Pt3Au (#221); MACE-MPA-0 (machine-learned potential); unit cell volume 64.48 Å³; number of atoms in the cell 4
Zr2Co (#139); r²SCAN; unit cell volume 112.2 Å³; number of atoms in the cell 6; volume per atom 18.70 Å³
BAlP2 (#115); GGA-PBEsol; unit cell volume (Z = 1) 62.77 Å³; volume per atom 15.69 Å³
ZrPtS4 (#10); MACE-MPA-0+D3(BJ) (machine-learned potential); unit cell volume (Z = 1) 121.7 Å³
InGa2P3 (#9); SCAN+rVV10; unit cell volume 520.7 Å³; number of formula units Z 4
BiScSb2S6 (#160); LDA; unit cell volume (hexagonal axes) 674.9 Å³; number of formula units Z 3
Sr6PbFe4O10Br4Cl2 (#25); r2SCAN+U; unit cell volume 523.0 Å³; number of formula units Z 1; volume per atom 19.37 Å³
LiNiPd2 (#139); r²SCAN; unit cell volume (8 atoms) 104.1 Å³
aluminum orthotantalate (AlTaO4) (#36); SevenNet-l3i5 (machine-learned potential); unit cell volume 293.5 Å³; number of formula units Z 4
KTl2AsI6 (#146); r2SCAN+rVV10; unit cell volume (hexagonal axes) 1255 Å³; number of atoms in the cell 30; volume per atom 41.83 Å³
MgCdTe2 (#122); revPBE+D3(BJ); unit cell volume 527.7 Å³; number of atoms in the cell 16; volume per atom 32.98 Å³
NaUBr6 (#5); r2SCAN+U; unit cell volume (Z = 2) 579.7 Å³; volume per atom 36.23 Å³